Hf₂SnS₂Se₄ [P3m1, trigonal], (0001) plane strained biaxially by +3%
functional: HSE06+D3(BJ)
calculated smallest direct gap: 2.032 eV
energy relative to the unstrained cell: 19.66 meV/atom
mean in-plane stress, positive in tension: 4.375 GPa